Simulation summary

crystal	space group	case	theory	remark	kinetic barrier to dissociation of surface-bound NH3 with the r2SCAN meta-GGA [eV]	NH3 dissociation TS energy (r2SCAN) [eV]
Th5Pb3	P63/mcm	(10-12) surface	r2SCAN	on (10−12), next to Th	0.64	-0.366